First-principles data

monoclinic GaAl$_3$Se$_2$S$_2$ in Cm, no. 8
functional: HSE06+D3
unit cell volume: 402.8 Å³
number of formula units Z: 2

Cu2MgGeTe4 in I-4
functional: MACE-MPA-0+D3(BJ) (machine-learned potential)
unit cell volume (Z = 2): 449.3 Å³

monoclinic BeLiSi$_3$N$_5$ in P2$_1$, no. 4
functional: PBE
unit cell volume (Z = 2): 184.0 Å³

tetragonal Ti$_2$KF$_7$ in P4/m, no. 83
functional: r2SCAN+U
unit cell volume (Z = 2): 314.2 Å³

Ru2Pt in C2/c
functional: PBEsol
unit cell volume: 166.4 Å³
number of atoms in the cell: 12

Co2Sn3Pb in Fmm2
functional: r2SCAN+rVV10
unit cell volume: 441.7 Å³
number of atoms in the cell: 24
volume per atom: 18.40 Å³

monoclinic IrSb$_2$ in P2$_1$/c, no. 14
functional: r²SCAN
unit cell volume: 268.5 Å³
number of atoms in the cell: 12

Pt3Pd3GeSi2 in P-62m
functional: r²SCAN
unit cell volume: 133.5 Å³
number of formula units Z: 1
volume per atom: 14.83 Å³

orthorhombic CGe$_3$Si$_6$ in Imm2, no. 44
functional: GFN1-xTB (tight binding)
unit cell volume: 410.9 Å³
number of formula units Z: 2
volume per atom: 20.55 Å³

orthorhombic Fe$_4$Au$_2$Ag in Cmmm, no. 65
functional: PBEsol
unit cell volume (14 atoms): 197.2 Å³

cubic AlCrMnW in F-43m, no. 216
functional: SCAN
unit cell volume (Z = 4): 206.3 Å³

orthorhombic SnSi$_2$CGe$_2$ in Imm2, no. 44
functional: PBEsol
unit cell volume: 228.1 Å³
number of formula units Z: 2
volume per atom: 19.01 Å³

trigonal Pd$_2$MnO$_6$ in P-31m, no. 162
functional: r2SCAN+rVV10
unit cell volume (9 atoms): 98.55 Å³
volume per atom: 10.95 Å³

rhombohedral ZnCdMgSe$_3$ in R3m, no. 160
functional: SevenNet-l3i5+D3(BJ) (machine-learned potential)
unit cell volume (hexagonal axes, 18 atoms): 464.3 Å³
volume per atom: 25.80 Å³

zinc-blende gallium antimonide
functional: LAK
unit cell volume (8 atoms): 245.3 Å³

monoclinic AuSbOS in P2$_1$, no. 4
functional: r²SCAN
unit cell volume (Z = 4): 384.5 Å³

SrCaCd in P4/mbm
functional: r²SCAN
unit cell volume: 451.9 Å³
number of formula units Z: 4

monoclinic SnHfO$_4$ in P2/c, no. 13
functional: PBEsol
unit cell volume (12 atoms): 166.6 Å³

orthorhombic HgCdTe$_2$ in Pmm2, no. 25
functional: PBEsol
unit cell volume: 412.0 Å³
number of formula units Z: 3

rhombohedral GaNb$_2$P in R-3m, no. 166
functional: PET-MAD-S 1.6 (machine-learned potential)
unit cell volume (hexagonal axes, 12 atoms): 203.8 Å³

anatase titanium dioxide
functional: PET-MAD-S 1.6 (machine-learned potential)
unit cell volume (12 atoms): 136.0 Å³

tetragonal Hg$_6$S$_3$Se$_2$Te in P-4m2, no. 115
functional: Stillinger-Weber (force field)
unit cell volume (12 atoms): 328.5 Å³
volume per atom: 27.38 Å³

orthorhombic PtNiCo$_2$Hf$_4$ in Pmm2, no. 25
functional: PBEsol
unit cell volume: 258.1 Å³
number of atoms in the cell: 16

trigonal Cu$_2$Pt in P-3m1, no. 164
functional: PBE
unit cell volume: 40.35 Å³
number of atoms in the cell: 3
volume per atom: 13.45 Å³

tetragonal Al$_5$Pt in I4/mcm, no. 140
functional: PBEsol
unit cell volume: 401.4 Å³
number of atoms in the cell: 24

tetragonal PdNi$_2$P in I-4, no. 82
functional: r²SCAN
unit cell volume (Z = 8): 377.3 Å³

tetragonal BiMgK in P4/nmm, no. 129
functional: PBEsol
unit cell volume: 198.0 Å³
number of formula units Z: 2
volume per atom: 33.00 Å³

InNiBi in F-43m
functional: TM
unit cell volume (Z = 4): 253.7 Å³
volume per atom: 21.14 Å³

monoclinic Mg$_4$Be$_2$TeSe$_2$S$_3$ in Cm, no. 8
functional: r2SCAN+D4
unit cell volume: 534.2 Å³
number of atoms in the cell: 24

hexagonal AlAg in P6$_3$/mmc, no. 194
functional: PBE
unit cell volume (4 atoms): 68.04 Å³

α-niobium dioxide
functional: PBE+D3
unit cell volume (Z = 32): 1129 Å³
volume per atom: 11.76 Å³

cubic tungsten ditelluride (WTe$_2$) in Pa-3, no. 205
functional: PBE
unit cell volume (Z = 4): 304.3 Å³